Calculated properties

crystal & symmetry & theory & result \\
\hline
cubic AsB & - & r²SCAN+rVV10 & conventional cell volume 108.9 Å³; number of formula units Z 4 \\
chalcopyrite CuGaS2 & No. 122 & r²SCANh & volume of the unit cell 297.4 Å³; number of formula units Z 4 \\
CuF6NaNi & No. 7 & r²SCAN+U & conventional cell volume (18 atoms) 211.1 Å³ \\
At2BaCaH2O2 & No. 8 & HSE06 hybrid DFT & volume of the conventional unit cell 414.6 Å³; number of formula units Z 2 \\